Simulation summary

## monoclinic ZrO2, defect pair of a C atom occupying an O lattice site and a La atom occupying a Zr lattice site
HSE06 results
remark: shallow levels aren't counted
min. stable charge state: -3 e